Simulation summary

RePd8 [I4/mmm]; r2SCAN; minimum optical phonon frequency ω_min at the Γ point (imaginary modes negative) 99.83 1/cm
Mn3Fe2WP6O24 [P1, No. 1]; r²SCAN+U; P–O nearest-neighbor distance 1.48 angstrom; Mn–O nearest-neighbor distance 1.86 angstrom; W–O nearest-neighbor distance 1.86 angstrom; Fe–O nearest-neighbor distance 2.01 angstrom